Simulation summary

- IrPTe (space group Pbca): HSE06 + SOC Seebeck coefficient at zero doping and 900 K with 1/τ(E) ∝ DOS(E) -548 μV K⁻¹
- ZrTi2Ni4As4 (space group Pm): r2SCAN + SOC (remark: The undoped crystal's own electrons and holes change the coefficient by 10 μV/K or more up to 10²¹ per cm³ at 300 K, up to 10²¹ at 600 K and up to 10²¹ at 900 K, and the second set's often at heavier doping and lower temperature too. Those values, of which some even have their sign reversed, hang on the overlap, and on giving electrons and holes the same relaxation time. r2SCAN can close a real gap. HSE06 gives these bands no gap) Seebeck coefficient at zero doping and 300 K with 1/τ(E) ∝ DOS(E) 44 μV K⁻¹, Seebeck coefficient at zero doping and 600 K with 1/τ(E) ∝ DOS(E) 47 μV K⁻¹, Seebeck coefficient at zero doping and 900 K with 1/τ(E) ∝ DOS(E) 40 μV K⁻¹
- Ca2AgSi3 (space group Fmmm): r2SCAN + SOC (remark: The undoped crystal's own electrons and holes change the coefficient by 10 μV/K or more up to 10²¹ per cm³ at 300 K, up to 10²¹ at 600 K and up to 10²¹ at 900 K, and the second set's often at heavier doping and lower temperature too. Those values, of which some even have their sign reversed, hang on the overlap, and on giving electrons and holes the same relaxation time. r2SCAN can close a real gap. HSE06 gives these bands no gap) Seebeck coefficient at zero doping and 300 K with 1/τ(E) ∝ DOS(E) -5 μV K⁻¹, Seebeck coefficient at zero doping and 600 K with 1/τ(E) ∝ DOS(E) -6 μV K⁻¹, Seebeck coefficient at zero doping and 900 K with 1/τ(E) ∝ DOS(E) -8 μV K⁻¹